Computed values

We ran r²SCAN+rVV10 on RbPdPaTe3 (space group Cmcm) and found that its nearest-neighbour bond length d(Pd–Te) is 2.69 Å, its nearest-neighbour bond length d(Pa–Te) is 2.98 Å and its nearest-neighbour bond length d(Rb–Te) is 3.61 Å.
We ran DFT-r2SCAN on GdMg (space group P4/mmm, tetragonal) and found that its nearest-neighbour bond length d(Gd–Mg) is 3.33 Å.